Calculations on orthorhombic titanium tungsten arsenide (TiWAs2) in Pmc2_1 with PBEsol yield a unit cell volume of 129.9 Å³, a number of formula units Z of 2 and a volume per atom of 16.24 Å³.
Calculations on monoclinic Zr-Rh-Ir-Au compound ZrRhIr2Au2 in C2/m with r2SCAN yield a cell volume V of 772.8 Å³ and a number of atoms in the cell of 48.
With r2SCAN, we obtain for rhombohedral Hg6S3Se2Te in R3m a cell volume (hexagonal axes, Z = 3) of 1038 Å³ and a volume per atom of 28.82 Å³.
Calculations on rhombohedral strontium oxide in R-3m with r2SCAN yield a unit-cell volume (hexagonal axes, 30 atoms) of 513.0 Å³.
Calculations on monoclinic cadmium lead sulfide (CdPbS2) in C2/m with r2SCAN+rVV10 yield a volume of the unit cell (Z = 6) of 554.0 Å³.
Calculations on Mn2OS in P-4m2 with PBE yield a unit cell volume of 62.32 Å³ and a number of formula units Z of 1.
With PET-OMat-S (machine-learned potential), we obtain for tetragonal C2Cr2Hf3N3 in I4mm a volume of the unit cell (Z = 2) of 221.2 Å³.
With r2SCAN, we obtain for tetragonal AgCs5O2Te in P4/mmm a volume of the conventional unit cell of 353.0 Å³, a number of formula units Z of 1 and a volume per atom of 39.23 Å³.
Calculations on tetragonal yttrium magnesium rhodium arsenide (Y2MgRh4As3) in P-4m2 with r2SCAN yield a cell volume V (Z = 1) of 176.4 Å³ and a volume per atom of 17.64 Å³.
With HSE06, we obtain for Zr4Pt4SnGeSi2 in Pm a unit cell volume of 235.4 Å³ and a number of formula units Z of 1.
Calculations on orthorhombic Zr-Ru-Ni-Zn compound ZrRuNiZn in Pmmm with LDA yield a volume of the unit cell of 55.02 Å³ and a number of formula units Z of 1.
Calculations on tetragonal Mo-Al compound Mo3Al4 in I4/mmm with r2SCAN yield a volume of the unit cell (14 atoms) of 213.0 Å³ and a volume per atom of 15.21 Å³.
Calculations on orthorhombic Pd-Cd compound PdCd3 in Fmmm with r2SCAN+SOC yield a volume of the conventional unit cell (Z = 4) of 296.3 Å³ and a volume per atom of 18.52 Å³.
Calculations on Ga3As2P in I-4m2 with PBEsol+D3 yield a unit cell volume (12 atoms) of 261.9 Å³ and a volume per atom of 21.83 Å³.
With r2SCAN, we obtain for CsScS2 in P63/mmc a cell volume of 207.8 Å³ and a number of atoms in the cell of 8.
With r2SCAN, we obtain for monoclinic Fe2La2NP2 in C2/m a conventional cell volume (14 atoms) of 245.0 Å³.
Calculations on tetragonal CSi3 in P-4m2 with PBEsol yield a unit cell volume of 58.29 Å³, a number of formula units Z of 1 and a volume per atom of 14.57 Å³.
Calculations on 4H-zinc sulfide with vdW-DF-cx yield a volume of the unit cell of 154.2 Å³ and a number of atoms in the cell of 8.
Calculations on cubic Sr-Mn-In compound SrMnIn3 in Pm-3m with SevenNet-l3i5 (machine-learned potential) yield a unit cell volume of 137.5 Å³, a number of atoms in the cell of 5 and a volume per atom of 27.49 Å³.
Calculations on triclinic Ta-Fe-Al compound TaFeAl2 in P-1 with r2SCAN yield a unit cell volume (Z = 6) of 348.0 Å³.
Calculations on orthorhombic titanium vanadium oxide (TiVO4) in Cmmm with PBEsol yield a unit cell volume (Z = 2) of 120.5 Å³ and a volume per atom of 10.04 Å³.
Calculations on rhombohedral molybdenum tribromide in R-3c with r2SCAN (remark: not the ground state) yield a unit cell volume (hexagonal axes, Z = 6) of 650.6 Å³.
With SevenNet-0 (machine-learned potential), we obtain for monoclinic CClLaN2 in P2_1/m a volume of the unit cell of 162.5 Å³ and a number of atoms in the cell of 10.
With HSE06+D3, we obtain for monoclinic F48N16S15W in Cm a cell volume of 2525 Å³ and a number of formula units Z of 2.
Calculations on hexagonal Hf-Ni-Al compound HfNiAl in P-62m with r2SCAN yield a volume of the conventional unit cell (9 atoms) of 138.3 Å³ and a volume per atom of 15.37 Å³.
With MACE-MPA-0 (machine-learned potential), we obtain for LaIn2BO6 in R32 a unit-cell volume (hexagonal axes, Z = 3) of 394.4 Å³.
With PBEsol, we obtain for monoclinic Al2O8Sc2Si in C2/m a cell volume (Z = 2) of 263.2 Å³ and a volume per atom of 10.12 Å³.
With SevenNet-l3i5 (machine-learned potential), we obtain for hexagonal BMg6Si2 in P-62m a conventional cell volume of 161.7 Å³, a number of formula units Z of 1 and a volume per atom of 17.97 Å³.
With GFN1-xTB (tight binding), we obtain for hcp ruthenium a unit cell volume of 28.14 Å³ and a number of atoms in the cell of 2.
With r2SCAN+D3, we obtain for defect chalcopyrite cadmium thiogallate a unit cell volume of 313.0 Å³ and a number of atoms in the cell of 14.
With r2SCAN, we obtain for orthorhombic S3SeSnW in Ima2 a unit cell volume of 577.5 Å³, a number of atoms in the cell of 24 and a volume per atom of 24.06 Å³.
With PBEsol, we obtain for Zn4Sn3SiP8 in C2 a unit-cell volume of 684.1 Å³ and a number of formula units Z of 2.